Computed values

| compound | space group | functional | remark | result |
|---|---|---|---|---|
| NaHg | Cmcm | r²SCAN | - | elastic constant (C44) 10.5 GPa; elastic constant (C55) 8.2 GPa; elastic constant (C66) 8.8 GPa |
| V<sub>2</sub>CP MAX phase | - | r²SCAN | - | elastic constant (C11) 408 GPa; elastic constant (C12) 122 GPa; elastic constant (C13) 165 GPa; elastic constant (C33) 429 GPa; elastic constant (C44) 218 GPa |
| orthorhombic Ag2 In1 S4 Sb1 | Pmn2<sub>1</sub>, No. 31 | r²SCAN+rVV10 | - | elastic constant (C11) 122 GPa; elastic constant (C12) 42.0 GPa; elastic constant (C13) 40.1 GPa; elastic constant (C22) 49.7 GPa; elastic constant (C23) 22.8 GPa; elastic constant (C33) 65.4 GPa |
| tetragonal Au1 Cu1 Mn1 Pd1 | I-4m2, No. 119 | r²SCAN | - | elastic constant (C11) 204 GPa; elastic constant (C12) 128 GPa; elastic constant (C13) 127 GPa; elastic constant (C33) 191 GPa; elastic constant (C44) 71.9 GPa; elastic constant (C66) 83.7 GPa |
| BaSrCuGe | R3m | r²SCAN+rVV10 | - | elastic constant (C11) 51.6 GPa; elastic constant (C12) 8.7 GPa; elastic constant (C13) 6.2 GPa; elastic constant (C33) 39.3 GPa; elastic constant (C44) 2.1 GPa; elastic constant (C14) 1.7 GPa |
| tetragonal Co1 La2 Ni3 Sb4 | P-4m2, No. 115 | r²SCAN | - | elastic constant (C11) 153 GPa; elastic constant (C12) 69.1 GPa; elastic constant (C13) 76.1 GPa; elastic constant (C33) 158 GPa; elastic constant (C44) 53.4 GPa; elastic constant (C66) 51.4 GPa |
| rhombohedral Bi2 Hf1 O6 Sr1 | R3, No. 146 | r²SCAN | elastically unstable | elastic constant (C11) 109 GPa; elastic constant (C12) 106 GPa; elastic constant (C13) 30.1 GPa; elastic constant (C33) 79.6 GPa; elastic constant (C44) 20.5 GPa; elastic constant (C14) 1.1 GPa |
| tetragonal Ga4 Ir1 La2 Rh3 | P-4m2, No. 115 | r²SCAN | - | elastic constant (C11) 181 GPa; elastic constant (C12) 101 GPa; elastic constant (C13) 78.1 GPa; elastic constant (C33) 157 GPa; elastic constant (C44) 48.2 GPa; elastic constant (C66) 73.0 GPa |
| tetragonal Ag1 Cu1 Mg4 | I422, No. 97 | r²SCAN | - | elastic constant (C11) 74.9 GPa; elastic constant (C12) 66.9 GPa; elastic constant (C13) 32.4 GPa; elastic constant (C33) 108 GPa; elastic constant (C44) 28.5 GPa; elastic constant (C66) 34.2 GPa |
| Ba3CoSb2O9 | P-3m1 | r²SCAN+U | - | elastic constant (C11) 258 GPa; elastic constant (C12) 83.1 GPa; elastic constant (C13) 74.1 GPa; elastic constant (C33) 277 GPa; elastic constant (C44) 70.0 GPa; elastic constant (C14) 15.0 GPa |
| monoclinic Co1 Se4 V1 | Cm, No. 8 | r²SCAN+rVV10 | - | elastic constant (C44) 41.9 GPa; elastic constant (C55) 17.8 GPa; elastic constant (C66) 27.5 GPa; elastic constant (C15) -3.9 GPa; elastic constant (C25) -8.7 GPa; elastic constant (C35) -33.3 GPa |
| SrScZn2 | P4/mmm | r²SCAN | - | elastic constant (C11) 69.1 GPa; elastic constant (C12) 41.8 GPa; elastic constant (C13) 29.1 GPa; elastic constant (C33) 96.0 GPa; elastic constant (C44) 27.6 GPa; elastic constant (C66) 52.9 GPa |
| Ir2CoSi | Cmcm | r²SCAN | - | elastic constant (C11) 402 GPa; elastic constant (C12) 117 GPa; elastic constant (C13) 157 GPa; elastic constant (C22) 402 GPa; elastic constant (C23) 242 GPa; elastic constant (C33) 459 GPa |
| La8MgAg2 | C2/m | r²SCAN | - | elastic constant (C11) 57.9 GPa; elastic constant (C12) 21.9 GPa; elastic constant (C13) 16.8 GPa; elastic constant (C22) 63.3 GPa; elastic constant (C23) 24.8 GPa; elastic constant (C33) 62.7 GPa |
| Sr6Co3ScO12 | P1 | r²SCAN+U | - | elastic constant (C11) 209 GPa; elastic constant (C12) 95.0 GPa; elastic constant (C13) 89.9 GPa; elastic constant (C22) 200 GPa; elastic constant (C23) 98.8 GPa; elastic constant (C33) 205 GPa |
| monoclinic As1 Ba2 Ga1 O1 | P2<sub>1</sub>/m, No. 11 | r²SCAN+rVV10 | - | elastic constant (C11) 73.0 GPa; elastic constant (C12) 24.9 GPa; elastic constant (C13) 30.0 GPa; elastic constant (C22) 79.3 GPa; elastic constant (C23) 42.2 GPa; elastic constant (C33) 73.7 GPa |
| orthorhombic Ba1 Hf1 Te3 | Pnma, No. 62 | r²SCAN+rVV10 | - | elastic constant (C44) 27.1 GPa; elastic constant (C55) 22.1 GPa; elastic constant (C66) 35.3 GPa |
| monoclinic bismuth iron molybdate | - | r²SCAN+U | - | elastic constant (C46) -0.3 GPa |
| triclinic C<sub>12</sub>H<sub>15</sub>ClN<sub>2</sub>OS | P-1, No. 2 | r²SCAN+rVV10 | - | elastic constant (C45) -2.6 GPa; elastic constant (C46) -2.6 GPa; elastic constant (C56) 1.4 GPa |
| monoclinic O13 Sb2 Se4 | Pc, No. 7 | r²SCAN | - | elastic constant (C46) -9.0 GPa |
| monoclinic Fe1 Mg2 O6 Ta1 | P2<sub>1</sub>/m, No. 11 | r²SCAN+U | - | elastic constant (C44) 84.6 GPa; elastic constant (C55) 83.1 GPa; elastic constant (C66) 92.1 GPa; elastic constant (C15) 1.7 GPa; elastic constant (C25) 0.8 GPa; elastic constant (C35) 4.7 GPa |
| tetragonal Al2 Si1 Ti1 | I4/mmm, No. 139 | r²SCAN | - | elastic constant (C11) 231 GPa; elastic constant (C12) 113 GPa; elastic constant (C13) 49.9 GPa; elastic constant (C33) 244 GPa; elastic constant (C44) 89.1 GPa; elastic constant (C66) 140 GPa |
| orthorhombic O13 Re2 S2 | Pba2, No. 32 | r²SCAN+rVV10 | - | elastic constant (C11) 37.2 GPa; elastic constant (C12) 16.5 GPa; elastic constant (C13) 12.2 GPa; elastic constant (C22) 74.6 GPa; elastic constant (C23) 14.4 GPa; elastic constant (C33) 25.6 GPa |
| monoclinic Fe1 Ru1 Sb4 | P2/m, No. 10 | r²SCAN | - | elastic constant (C11) 209 GPa; elastic constant (C12) 55.3 GPa; elastic constant (C13) 53.6 GPa; elastic constant (C22) 144 GPa; elastic constant (C23) 19.9 GPa; elastic constant (C33) 243 GPa |
| cubic Eu3 O12 Sb5 | I-43m, No. 217 | r²SCAN | - | elastic constant (C11) 130 GPa; elastic constant (C12) 32.1 GPa; elastic constant (C44) 39.0 GPa |
| tetragonal Cr1 Ge1 O6 Pd1 | P4<sub>2</sub>nm, No. 102 | r²SCAN | - | elastic constant (C11) 307 GPa; elastic constant (C12) 230 GPa; elastic constant (C13) 170 GPa; elastic constant (C33) 513 GPa; elastic constant (C44) 107 GPa; elastic constant (C66) 235 GPa |
| cubic Cu3 Ni1 | Pm-3m, No. 221 | r²SCAN | - | elastic constant (C11) 216 GPa; elastic constant (C12) 161 GPa; elastic constant (C44) 95.8 GPa |
| LiIO4 | P21/c | r²SCAN | - | elastic constant (C46) 2.1 GPa |
| monoclinic Eu2 Ho1 O6 Ta1 | P2<sub>1</sub>/c, No. 14 | r²SCAN | - | elastic constant (C44) 77.6 GPa; elastic constant (C55) 68.9 GPa; elastic constant (C66) 91.2 GPa; elastic constant (C15) -2.9 GPa; elastic constant (C25) 7.8 GPa; elastic constant (C35) -9.4 GPa |
| trigonal ordered Mg<sub>0.8</sub>Cd<sub>0.2</sub>Te | P3m1, No. 156 | r²SCAN+rVV10 and r²SCAN | - | elastic constant (C11) 57.6 GPa; elastic constant (C12) 32.9 GPa; elastic constant (C13) 27.1 GPa; elastic constant (C33) 64.1 GPa; elastic constant (C44) 10.9 GPa; elastic constant (C14) 0.0 GPa |
| Sc2Pd2Zn3 | C2/m | r²SCAN | - | elastic constant (C11) 152 GPa; elastic constant (C12) 83.8 GPa; elastic constant (C13) 75.0 GPa; elastic constant (C22) 169 GPa; elastic constant (C23) 102 GPa; elastic constant (C33) 150 GPa |
| YAsO3 | R3m | r²SCAN | - | elastic constant (C11) 153 GPa; elastic constant (C12) 101 GPa; elastic constant (C13) 53.2 GPa; elastic constant (C33) 62.9 GPa; elastic constant (C44) 20.0 GPa; elastic constant (C14) 8.1 GPa |